{"formula": "Pm-3m BaZrO3(100) on Fm-3m Au(100)", "xc": "r2SCAN+rVV10", "remark": "it rests on a soft mode; an idealized interface; this method failed its lab check", "inverse interfacial capacitance density including ionic relaxation [m²/F]": 0.9, "added EOT (electronic + ionic response) [angstrom]": 0.3}